Calculated properties

crystal, space group, theory, remark, result
Mg3LuAl2N3O3, C2/m, HISS, -, unit cell volume 232.8 Å³; number of atoms in the cell 24
tetragonal SnMn2YSi, I4mm, DFT (PBEsol), not the ground state, unit cell volume (10 atoms) 173.6 Å³
rhombohedral ordered NaSn0.5Ge0.5Cl3, R3, HISS, -, conventional cell volume (hexagonal axes) 934.4 Å³; number of atoms in the cell 30; volume per atom 31.15 Å³
orthorhombic RbSbF4, Ama2, DFT (r2SCAN), -, unit cell volume 445.9 Å³; number of formula units Z 4
tetragonal Zn2V5, I4/mmm, DFT (r2SCAN), -, unit cell volume (14 atoms) 195.3 Å³
monoclinic BaTeO3, P21/m, PET-OMat-S+D3(BJ) (machine-learned potential), -, unit cell volume (Z = 2) 188.6 Å³
monoclinic NiSi, C2, DFT (r2SCAN), -, unit cell volume 178.4 Å³; number of atoms in the cell 16
tetragonal Ca2SbNbO6, P4/mmm, BLYP, -, cell volume V 149.2 Å³; number of atoms in the cell 10